Compound, Space group, Theory, Result
Rh4Ga3Ge, P4/mmm, r²SCAN, cell volume V (8 atoms) 109.7 Å³
Ni₂Ir, "Cmcm, No. 63", r²SCAN, unit cell volume (Z = 8) 287.3 Å³; volume per atom 11.97 Å³
AgAu4Sn, F-43m, r²SCAN, cell volume 474.2 Å³; number of atoms in the cell 24
VSnS4, P2/m, PBE+D3(BJ), unit cell volume (Z = 1) 116.9 Å³
zincblende SnGe, -, GFN1-xTB (tight binding), unit cell volume 226.3 Å³; number of formula units Z 4
In3Al2B3P8, P222, r²SCAN, cell volume V 296.6 Å³; number of formula units Z 1; volume per atom 18.54 Å³
ZnSe, -, PET-OMat-S (machine-learned potential), conventional cell volume (Z = 4) 189.1 Å³
tetragonal PtS, -, GGA-PBEsol, volume of the unit cell (Z = 2) 73.23 Å³; volume per atom 18.31 Å³
Ga₃BAs₄, "P4̄3m, No. 215", PET-OMAD-S (machine-learned potential), volume of the conventional unit cell 161.1 Å³; number of formula units Z 1
MnGe₂I₆, "C2/m, No. 12", r2SCAN+rVV10, unit cell volume 630.0 Å³; number of formula units Z 2; volume per atom 35.00 Å³
InAsS, "C2/m, No. 12", HSE06+D3(BJ), unit cell volume (12 atoms) 297.1 Å³; volume per atom 24.76 Å³
KAgF₄, "Cmcm, No. 63", HSE, volume of the unit cell (24 atoms) 436.1 Å³
Mg₃Fe₂H₁₄, "P4̄, No. 81", r²SCAN, cell volume V 133.0 Å³; number of atoms in the cell 19; volume per atom 7.000 Å³
antifluorite Li₂Se, -, r²SCAN, volume of the conventional unit cell (Z = 4) 214.8 Å³; volume per atom 17.90 Å³
GaMoTe₂, "Cmmm, No. 65", r2SCAN+rVV10, cell volume V 212.9 Å³; number of formula units Z 2
MgCdGa₂Al₂O₈, "Imm2, No. 44", r²SCAN, volume of the unit cell 293.8 Å³; number of atoms in the cell 28
MgGe₂SeCl₄, "P3m1, No. 156", r²SCAN, conventional cell volume (Z = 1) 210.1 Å³; volume per atom 26.26 Å³
HfIrPd, Cmcm, HISS, unit-cell volume 200.8 Å³; number of atoms in the cell 12; volume per atom 16.73 Å³
Ba2Al5, Cmcm, r²SCAN, volume of the unit cell 798.6 Å³; number of atoms in the cell 28; volume per atom 28.52 Å³
θ-TaN, P-6m2, GGA-PBE, cell volume V (2 atoms) 21.60 Å³; volume per atom 10.80 Å³
MgInPTe, Cc, HSEsol, cell volume (Z = 4) 461.1 Å³; volume per atom 28.82 Å³
ZrRuNiIn, "F4̄3m, No. 216", MACE-MPA-0 (machine-learned potential), volume of the unit cell (Z = 4) 265.6 Å³
Rb₃Ca₂US₆, "C2/m, No. 12", r2SCAN+rVV10, conventional cell volume (Z = 2) 658.3 Å³; volume per atom 27.43 Å³
AgCuMnO₄, "P2/m, No. 10", r2SCAN+U, cell volume V 90.79 Å³; number of formula units Z 1